Simulation summary

compound & symmetry & method & remark & result \\
\hline
TiCoZnSb2 & Pm & r²SCAN+rVV10 & - & cell volume (Z = 16) 1598 Å³ \\
ordered In$_{0.25}$Ga$_{0.75}$N & Amm2 & PET-OMAD-S+D3(BJ) (machine-learned potential) & - & cell volume 194.7 Å³; number of atoms in the cell 16 \\
Mg$_{2}$Cd$_{2}$Se$_{2}$TeS & P1 & DFT-PBEsol & - & cell volume 221.2 Å³; number of atoms in the cell 8 \\
MgO & R3m & MACE-MPA-0 (machine-learned potential) & - & cell volume (hexagonal axes) 364.2 Å³; number of formula units Z 15; volume per atom 12.14 Å³ \\
Ba2ScNbO6 & P4/mmm & MACE-MPA-0 (machine-learned potential) & - & cell volume 145.7 Å³; number of atoms in the cell 10; volume per atom 14.57 Å³ \\
Hf3Ti2C2N3 & R3m & MACE-MPA-0 (machine-learned potential) & - & cell volume (hexagonal axes, 30 atoms) 333.8 Å³ \\
NbSSe & R3m & PBE+D3(BJ) & - & cell volume (hexagonal axes, 9 atoms) 176.5 Å³; volume per atom 19.61 Å³ \\
K2TiSnCl8 & P2/m & r²SCAN+rVV10 & - & cell volume (12 atoms) 347.0 Å³ \\
WGa$_{12}$ & Im$\bar{3}$ & DFT-PBEsol & - & cell volume (26 atoms) 434.1 Å³ \\
epsilon-Ag$_{3}$Sn & Pmmn & TM & - & cell volume (8 atoms) 145.3 Å³ \\
NaNpSn2Cl8 & P-1 & r²SCAN+U & - & cell volume 363.2 Å³; number of atoms in the cell 12 \\
Ba2HFI2 & P-4m2 & PET-MAD-S 1.6 (machine-learned potential) & - & cell volume (6 atoms) 174.2 Å³; volume per atom 29.04 Å³ \\
CoNi$_{2}$Ag & R$\bar{3}$m & DFT-HSE06 & doubtful: the cell isn't fully relaxed & cell volume (hexagonal axes, Z = 3) 162.6 Å³; volume per atom 13.55 Å³ \\
Ga$_{2}$AsPS$_{6}$Se$_{2}$ & P1 & DFT-r2SCAN & - & cell volume (12 atoms) 294.7 Å³ \\
Sb$_{2}$Te$_{3}$Se & P$\bar{1}$ & r²SCAN+rVV10 & - & cell volume 379.8 Å³; number of formula units Z 2 \\
Ga7NAs6 & R3m & DFT-r2SCAN & - & cell volume (hexagonal axes) 885.8 Å³; number of atoms in the cell 42 \\